ZrTaCu2Ge4 (space group P4mm) / r2SCAN / plasma energy: 3.37 eV / Fermi-surface rms average of vF: 6.32 ×10⁵ m/s / resistivity–mean free path product (ρλ): 28.4 ×10⁻¹⁶ Ω m² / plasma frequency along the direction where it is lowest: 1.76 eV / maximum Drude plasma frequency: 3.93 eV / resistivity scaling figure of merit ρλ for the best axis: 21.3 ×10⁻¹⁶ Ω m²
Pm-3m Ba3SnO(100) on P4/mmm TiAlN2(001) [rock salt (100)] / r2SCAN+rVV10 / separation work: 1.13 J/m^2 / shortest distance across the interface: 2.78 Å / Φ(film) − Φ(substrate): 1.33 eV
C6H24Ba2N2NiO24 (space group P-1) / r2SCAN+U+rVV10 / net magnetic moment μ: 0.03 μ_B/atom
CsNO2 (space group P3121), Na(Cs) center / r2SCAN with HSE06 band edges / number of unpaired spins in charge state +1: 1 / number of unpaired spins in charge state 0: 0.00
TiSiC2 (space group P-4m2) / BEEF-vdW / compression modulus: 177 GPa
Cs4RbNp3O12 (space group Immm) / HSE06 / calculated smallest direct band-gap energy Eg,dir: 2.80 eV
SrCaCuAu (space group Amm2) / r2SCAN / real part of the dielectric constant at a wavelength of 633 nm: -3.0 / dielectric loss factor ε″ at 633 nm wavelength: 11
Co2Ni4In2BC (space group I4/mmm) / PBEsol / volume per atom: 11.3 Å^3/atom
V4SiSe4S4 (space group F-43m), spin polarization neglected / r2SCAN+rVV10 / calculated energy gap: 0.00 eV
BaRh2P4 (space group I4/mmm) / r2SCAN / principal component of the electric field gradient at the barium site: -6.91 ×10²¹ V/m² / ηQ(Ba): 0.00 / absolute value of eQV_zz/h at the barium nucleus: 39.4 MHz / max. NQR freq. (Ba): 19.7 MHz / principal component of the electric field gradient at the rhodium site: 2.37 ×10²¹ V/m² / ηQ(Rh): 0.00
Pt2PTe2 (space group P63/mmc) / r2SCAN+rVV10 / per-atom electron population of the occupied P(3p) states: 3.5 / occupied P 3p band center relative to the Fermi level: -4.46 eV / per-atom electron population of the occupied Pt(5d) states: 8.8 / occupied Pt 5d band center relative to the Fermi level: -4.25 eV / per-atom electron population of the occupied Te(5s) states: 1.9 / occupied Te 5s band center relative to the Fermi level: -12.13 eV
CaZnAl2 (space group R-3m) / LDA / E_f: -0.19 eV per atom